First-principles data

Crystal; Space group; Method; Result
ordered CuCNSe0.5S0.5; Pm, No. 6; r²SCAN; cell volume (8 atoms) 145.6 Å³
GdB2C2; P4/mbm, No. 127; PBE; "cell volume V 105.4 Å³; number of atoms in the cell 10"
SnGeO3; R-3, No. 148; r2SCAN+rVV10; "volume of the unit cell (hexagonal axes) 439.2 Å³; number of atoms in the cell 30"
Au2UTe6; C2/m, No. 12; r2SCAN+rVV10; unit cell volume (36 atoms) 999.4 Å³
CuPt-ordered InGaAs2; -; MACE-MPA-0 (machine-learned potential); "volume of the conventional unit cell (hexagonal axes) 321.9 Å³; number of formula units Z 3"
Y3NbO7; Cmcm, No. 63; PBE; "unit cell volume (44 atoms) 588.6 Å³; volume per atom 13.38 Å³"
GaAl2NAs2; P3m1, No. 156; PET-OMAD-S (machine-learned potential); "unit cell volume 109.4 Å³; number of atoms in the cell 6"
Ni(NH3)6(I3)2; C2/c, No. 15; r2SCAN+U+rVV10; conventional cell volume (Z = 4) 1905 Å³
Na2SrGeS4; I-42m; r²SCAN; "unit cell volume 385.9 Å³; number of atoms in the cell 16; volume per atom 24.12 Å³"
SnGeBi4Te8; Cm; r2SCAN+D3(BJ); "conventional cell volume 936.7 Å³; number of formula units Z 2"
K2PtS2; Cmc21, No. 36; HSE06; "unit cell volume 502.1 Å³; number of atoms in the cell 20; volume per atom 25.10 Å³"
PbAl2GeO6; R-3, No. 148; r2SCAN+rVV10; volume of the conventional unit cell (hexagonal axes, Z = 6) 709.2 Å³
Hf4ZrS8Te2; C2/m, No. 12; rVV10; "unit-cell volume 755.4 Å³; number of formula units Z 2"
CaCoC; P21/c, No. 14; r²SCAN; cell volume (12 atoms) 171.7 Å³
Lu2CdTiO6; Cm; r²SCAN; "unit-cell volume 263.2 Å³; number of formula units Z 2"
PtGeS; P213, No. 198; r2SCAN+rVV10; volume of the conventional unit cell (Z = 4) 203.4 Å³
ReSeO6; P6/mmm, No. 191; LDA; conventional cell volume (24 atoms) 335.3 Å³
PbCdSn2SeS3; Cm; PET-OMat-S (machine-learned potential); conventional cell volume (16 atoms) 413.4 Å³
RbGaSnTe4; I222; r2SCAN+rVV10; "unit cell volume 540.8 Å³; number of formula units Z 2"
CsNaPdH2; I4mm, No. 107; LDA; unit cell volume (Z = 2) 203.2 Å³
Ni6Si2B; P-62m; r²SCAN; volume of the conventional unit cell (9 atoms) 89.91 Å³
NaLiCrO3; Cc; r2SCAN+U; volume of the conventional unit cell (24 atoms) 272.2 Å³
SnNb2S6; P-3m1, No. 164; rev-vdW-DF2; "conventional cell volume (Z = 1) 183.3 Å³; volume per atom 20.37 Å³"
scheelite-type ZrGeO4; -; r2SCAN+rVV10; cell volume V (Z = 4) 249.8 Å³
K4V5O14; C2; r²SCAN; "cell volume V (46 atoms) 745.7 Å³; volume per atom 16.21 Å³"
FeGa6Ge2; P-62m; optPBE-vdW; "volume of the conventional unit cell 158.2 Å³; number of atoms in the cell 9"
HfTi7N4; Imm2; PBEsol; "cell volume V 298.3 Å³; number of atoms in the cell 24"
RbYNiS3; P21/m; r2SCAN+rVV10; cell volume (12 atoms) 308.3 Å³
TlHg2O3; Pmmn, No. 59; PBEsol; "cell volume V 203.3 Å³; number of formula units Z 2"
half-Heusler ZrPdSn; -; r²SCAN; "conventional cell volume (12 atoms) 257.2 Å³; volume per atom 21.43 Å³"
CrAs2; C2/m, No. 12; r²SCAN; "volume of the conventional unit cell 181.2 Å³; number of atoms in the cell 12"
HgAu2SiS4; I-42m, No. 121; r²SCAN; "volume of the unit cell 352.2 Å³; number of atoms in the cell 16"